| Formula | Space group | Theory | Remark | Result |
|---|---|---|---|---|
| orthorhombic Ru2PtNi | Cmmm | vdW-DF3-opt2 | - | unit cell volume 107.1 Å³; number of atoms in the cell 8; volume per atom 13.38 Å³ |
| orthorhombic Ni4CuRhAl8 | Cmmm | PET-OMat-S (machine-learned potential) | - | unit cell volume 388.1 Å³; number of atoms in the cell 28 |
| orthorhombic Fe5Ni4Si3 | Imm2 | r²SCAN | - | unit cell volume 266.1 Å³; number of formula units Z 2 |
| orthorhombic Cd5STe4 | Imm2 | GGA-PBEsol | - | unit cell volume 640.4 Å³; number of formula units Z 2 |
| monoclinic Cd2OS | Cm | r2SCAN+D3(BJ)-ATM | - | unit cell volume (16 atoms) 317.7 Å³ |
| Na2CaH2Cl2 | P4/mmm | PBE+D3(BJ) | - | unit cell volume (Z = 1) 156.1 Å³ |
| orthorhombic Ga5P4As | Imm2 | GGA-PBE | - | unit cell volume (20 atoms) 427.8 Å³ |
| cubic Sc4C3 | I-43d | HSE | - | unit cell volume (Z = 4) 374.0 Å³; volume per atom 13.36 Å³ |
| orthorhombic K4Au2BiSb | Amm2 | r2SCAN+rVV10 | - | unit cell volume (16 atoms) 536.6 Å³; volume per atom 33.54 Å³ |
| tetragonal HfPt7 | I4/mmm | PET-OMat-S (machine-learned potential) | - | unit cell volume (16 atoms) 256.2 Å³; volume per atom 16.01 Å³ |
| ScVN2 | P63/mmc | r²SCAN | - | unit cell volume (Z = 2) 77.44 Å³ |
| orthorhombic CoNi3Si8 | Cmmm | MACE-MPA-0 (machine-learned potential) | - | unit cell volume (Z = 2) 318.5 Å³ |
| rhombohedral Cu2Ni3O8 | R-3m | r2SCAN+U | - | unit cell volume (hexagonal axes, 39 atoms) 400.5 Å³ |
| beta-Mn2V2O7 | C2/m | GGA-PBE | - | unit cell volume 277.9 Å³; number of formula units Z 2; volume per atom 12.63 Å³ |
| tetragonal Y4Co4Si3Ge | I4mm | r²SCAN | - | unit cell volume 423.5 Å³; number of formula units Z 2 |
| monoclinic Fe2CoPt6Ni3 | C2/m | GGA-PBEsol | - | unit cell volume (24 atoms) 314.5 Å³ |
| Cs2TcF6 | P-3m1 | GGA-PBEsol | - | unit cell volume (Z = 1) 165.5 Å³; volume per atom 18.39 Å³ |
| tetragonal U2Ir2In | P4/mbm | rVV10 | doubtful | unit cell volume (Z = 2) 216.8 Å³; volume per atom 21.68 Å³ |
| rhombohedral Sr3Ta4O12F2 | R-3m | HSE | - | unit cell volume (hexagonal axes) 882.6 Å³; number of atoms in the cell 63; volume per atom 14.01 Å³ |
| monoclinic C6H9BF3NO | P2_1/c | optPBE-vdW | doubtful: the cell isn't fully relaxed | unit cell volume (Z = 4) 768.8 Å³ |
| BaTi2As2O | P4/mmm | r²SCAN | - | unit cell volume 120.9 Å³; number of atoms in the cell 6; volume per atom 20.15 Å³ |
| rhombohedral Bi2Se3 | R-3m | r2SCAN+rVV10 | - | unit cell volume (hexagonal axes) 436.4 Å³; number of formula units Z 3 |
| orthorhombic TaNbN2 | Ama2 | GGA-PBE | - | unit cell volume 350.0 Å³; number of formula units Z 8 |
| hexagonal Ni6InSb | P-6m2 | r²SCAN | - | unit cell volume 100.2 Å³; number of atoms in the cell 8; volume per atom 12.53 Å³ |